DFT results

DFT-r2SCAN predicts that Ca₂Ni₄PdAs₃ [No. 115] has an EFG tensor eigenvalue V_zz for Ca of -0.53 ×10²¹ V/m², a calcium electric field gradient (EFG) asymmetry parameter of 0.28, a modulus of the calcium nuclear quadrupole coupling e²Qq/h of 0.523 MHz and a highest NQR transition frequency for Ca of 0.111 MHz.

r2SCAN+rVV10 gives P63/mmc Ti2GaN(0001) on P6/mmm SrAg5(0001) an interfacial work of separation of 3.22 J/m2, a minimum distance across the interface d_min of 2.84 Å and a work function difference (Ti₂GaN minus SrAg₅) of 0.78 eV.

r2SCAN with HSE06 band edges predicts that a vacancy on the P sublattice (VP) in BeCdGe₂P₄ [No. 82] (at the chemical potential limit most favorable to the defect) (remark: further charges may be stable) has an E_form (E_F at midgap) of 1.35 eV.

DFT-PBEsol gives the (110) surface of Sr4Cu2Al3 [C2/m] (7.8 Å film) a calculated band gap E_g of 0.00 eV.

r2SCAN+rVV10 predicts that KAlTa₄Te₄ [No. 83] has an enthalpy of formation of -0.54 eV/atom.

r2SCAN+rVV10 gives MnTeS [No. 10] a magnetization of 0.56 T and a degree of spin polarisation at the Fermi energy of 65 %.

DFT-r2SCAN predicts that Pr₂BiO₂ [No. 139] has an average Bader charge of Pr of 2.02 e, an average Bader charge of Bi of -1.23 e and an average Bader charge of O of -1.40 e.

DFT-HSE06 gives Na₂Mn₂Si₂O₇ [No. 14] a calculated band gap E_g of 3.90 eV.

DFT-r2SCAN predicts that CaZrGe₂O₇ [No. 5] has a calculated band gap E_g of 4.86 eV.

r2SCAN+D3(BJ) predicts that Ba2Sc2O5 [P4/mmm] has a mean atomic volume of 15.5 Å³ per atom.

DFT-PBEsol gives Pb₂InPaS₆ [No. 14] an enthalpy of formation of -0.88 eV/atom.

DFT-r2SCAN gives WRu₂Ni [No. 123] (ε_[001] = -2%, uniaxial) a near-Fermi-level density of states (DOS, window half-width ≈ 0.2 eV) of 0.513 states/eV per atom, a mean carrier speed at the Fermi energy of 5.071 10⁵ m/s, a total energy per atom referenced to zero strain of 3.803 meV per atom and an applied uniaxial stress (σ > 0 for tension) of -4.672 GPa.

DFT-r2SCAN gives Pd4AgBi [C2/m] an elastic stiffness constant C44 of 54.8 GPa, an elastic stiffness constant C55 of 28.2 GPa, an elastic stiffness constant C66 of 40.3 GPa, an elastic stiffness constant C15 of 15.3 GPa, an elastic stiffness constant C25 of 7.5 GPa and an elastic stiffness constant C35 of -13.5 GPa.

DFT-HSE06 gives an As-for-N substitution next to a Li-for-Ga substitution (AsN–LiGa) in GaN (remark: As_N–Li_Ga can rearrange into a lower defect) a magnetic moment (q = +1) of 1 μ_B, a magnetic moment (q = 0) of 0 μ_B, a magnetic moment (q = -1) of 1 μ_B and a magnetic moment (q = -2) of 0 μ_B.

HSE06+BSE gives orthorhombic SiS2 [Ibam] an E_b (lowest direct exciton) of 0.979 eV and an index of refraction at 589 nm (excitons included) of 2.227.

PET-OMAD-S (machine-learned potential) predicts that Hg₄LaCd [No. 123] has a lowest zone-center optical phonon frequency (negative if imaginary) of 30.42 cm^-1.

TM predicts that Pb substituting for In (site 1 of 2) in Mg12AuIn3 [P4/mmm] (1 in 6) (remark: doubtful: it includes the strain energy of another functional's geometry) has a ΔE_sub of 0.10 eV.

DFT-r2SCAN predicts that LaPdAsO [No. 129] has a bulk elastic modulus of 90 GPa.

r2SCAN+rVV10 predicts that HfTeSe [No. 12] (temp. 300 K) has an upper cut-off frequency enclosing 50% of the integrated spectral thermal conductivity κ(ω) for 100 nm grains of 48 cm^-1 and an upper cut-off frequency enclosing 90% of the integrated spectral thermal conductivity κ(ω) for 100 nm grains of 108 cm^-1.

r2SCAN + spin-orbit coupling predicts that conduction-band electrons in Cd₃Zn₂TeSe₄ [No. 44] has a Seebeck coefficient at 300 K and a carrier concentration of 1e+18 cm⁻³ of -209 μV K⁻¹ and a Seebeck coefficient at 300 K and a carrier concentration of 1e+19 cm⁻³ of -70 μV K⁻¹.

DFT-r2SCAN gives crystalline W3MoN4 on amorphous ZrO2 with 2 O/nm² between them (remark: a learned potential made the glass; this method failed its lab check) a metal gate effective work function of 4.181 eV.

r2SCAN + spin-orbit coupling gives electrons in GaAl3O6 [R-3] a peak thermoelectric power factor per relaxation time at 300 K of 2.6 ×10¹⁰ W/(m K² s), a peak thermoelectric power factor per relaxation time at 600 K of 7.1 ×10¹⁰ W/(m K² s) and a peak thermoelectric power factor per relaxation time at 900 K of 13 ×10¹⁰ W/(m K² s).

DFT-HSE06 gives C30H28Co2N6O10 [P-1] a calculated direct gap E_g^dir of 3.66 eV.

DFT-r2SCAN gives TiNiPdCu [No. 119] an imaginary part of the interband dielectric function at 0.5 eV of 2.8, an imaginary part of the interband dielectric function at 0.75 eV of 6.2, an imaginary part of the interband dielectric function at 1 eV of 22, an imaginary part of the interband dielectric function at 1.25 eV of 38, an imaginary part of the interband dielectric function at 1.5 eV of 34 and an imaginary part of the interband dielectric function at 2 eV of 29.

r2SCAN+rVV10 with HSE06 band edges predicts that HgI₂/antimonene bilayer has a conduction band lineup (HgI₂ measured from antimonene) of -0.371 eV.

DFT-r2SCAN gives Ca₃Pt₂Ge₄ [No. 12] an unscreened free-carrier plasma energy ħω_p of 3.23 eV, a minimum Drude plasma frequency over polarization directions of 2.58 eV, a lowest bulk plasmon energy of 13.78 eV, a Q_LSP (−ε′/ε″) at 633 nm of 0.16, a solar absorptivity of the opaque material of 48 % and a daylight transmittance of a 10 nm film of 34 %.

DFT-r2SCAN gives Ti₄Rh₃Cu₄ [No. 71] a fractional change in magnetic moment per fractional change in volume of 2.88 and a modulus of hydrostatic compression of 181 GPa.

HSE06 + spin-orbit coupling predicts that conduction-band electrons in Zn₂SiO₄ [No. 121] has a Seebeck coefficient at 600 K and a carrier concentration of 1e+18 cm⁻³ of -459 μV K⁻¹, a Seebeck coefficient at 600 K and a carrier concentration of 1e+19 cm⁻³ of -265 μV K⁻¹ and a Seebeck coefficient at 600 K and a carrier concentration of 1e+20 cm⁻³ of -101 μV K⁻¹.

DFT-r2SCAN predicts that the random-alloy phase of BaZr₀.₀₉₅Sn₀.₉₀₅O₃ [No. 221] has an alloy mixing energy E_mix of -6.3 meV per atom, an enthalpic interaction parameter of -0.364 eV per shared site, a calculated density of 7.06 g/cm3 and a relative volume of mixing ΔV_mix/V_Vegard of 0.0 %.

r2SCAN shifted to the HSE06 gap + spin-orbit coupling predicts that Ba₂BiAlSe₅ [No. 36] has a calculated blueshift of the absorption onset from the bandgap of 0.19 eV, an energy at which direct absorption first reaches 10 per micrometre of 2.39 eV, an absorption coefficient at 589 nm from direct transitions of 1.6 per μm and a limiting efficiency of a 0.5-micrometre-thick solar cell based on the direct absorption spectrum of 18.6 %.

r2SCAN+D4 gives a P-for-In substitution (PIn) in InN (1 out of 24) a calculated ε(lowest unoccupied) − ε(highest occupied) of 0.000 eV.

r2SCAN+rVV10 gives Cs₃Sc₂CrSe₆ [No. 12] a net magnetic moment μ of 0.25 μB per atom.